{"compound": "trigonal Ge1 Mg1 O6 Sc2", "space_group": "P-3m1, No. 164", "system": "(0001) biaxial strain, ε = +0.8%", "method": "PBEsol", "frequency of the lowest Γ-point optical mode (negative values denote imaginary frequencies) [cm^-1]": 63.13}
{"compound": "SnHgS2", "space_group": "R3m", "method": "r²SCAN", "frequency of the lowest Γ-point optical mode (negative values denote imaginary frequencies) [cm^-1]": 18.15}
{"compound": "NOCl", "space_group": "P21/c", "system": "at 6 GPa", "method": "rVV10", "frequency of the lowest Γ-point optical mode (negative values denote imaginary frequencies) [cm^-1]": 65.58}
{"compound": "MoN", "space_group": "P63/mmc", "system": "+1% uniaxial strain along [0001], other dimensions held", "method": "HSE12s", "frequency of the lowest Γ-point optical mode (negative values denote imaginary frequencies) [cm^-1]": 123.6}
{"compound": "PdO2", "space_group": "P-3m1", "method": "r2SCAN+D3(BJ)", "frequency of the lowest Γ-point optical mode (negative values denote imaginary frequencies) [cm^-1]": 514.8}
{"compound": "monoclinic Br1 Cl1 F4 Hf1 K2", "space_group": "Cm, No. 8", "system": "at p = 6 GPa", "method": "r²SCAN", "frequency of the lowest Γ-point optical mode (negative values denote imaginary frequencies) [cm^-1]": 61.99, "relative permittivity εr (electronic contribution, averaged over directions)": 2.671, "static refractive index n(0) averaged over directions": 1.634}
{"compound": "vacancy-ordered double perovskite Cs2SnCl6", "space_group": "Fm-3m, No. 225", "method": "PBEsol", "frequency of the lowest Γ-point optical mode (negative values denote imaginary frequencies) [cm^-1]": 46.28}
{"compound": "orthorhombic Al1 Ni1 Ta1", "space_group": "Imma, No. 74", "system": "in the unit cell of TaAgAl", "method": "PET-OMat-S (machine-learned potential)", "frequency of the lowest Γ-point optical mode (negative values denote imaginary frequencies) [cm^-1]": 32.55}
{"compound": "Ga2AlB2Sb5", "space_group": "R3m", "method": "PBEsol", "frequency of the lowest Γ-point optical mode (negative values denote imaginary frequencies) [cm^-1]": 34.06}
{"compound": "ZrCuIn5", "space_group": "P4/mmm", "method": "PBEsol", "frequency of the lowest Γ-point optical mode (negative values denote imaginary frequencies) [cm^-1]": 64.58, "phonon resistivity ρph perpendicular to c at T = 300 K [uOhm cm]": 31.98, "phonon-limited electrical resistivity ρc at 300 K [uOhm cm]": 47.90, "λe-ph": 0.685, "electron mean free path (EMFP) at 300 K [nm]": 4.913}
{"compound": "antiperovskite Sc3InN", "system": "uniaxial strain ε = -1% along [111]", "method": "LDA", "frequency of the lowest Γ-point optical mode (negative values denote imaginary frequencies) [cm^-1]": 155.0}
{"compound": "chalcostibite CuSbS2", "system": "[010] axis strained by -2.4%, remaining dimensions unchanged", "method": "MACE-MPA-0 (machine-learned potential)", "frequency of the lowest Γ-point optical mode (negative values denote imaginary frequencies) [cm^-1]": 30.44}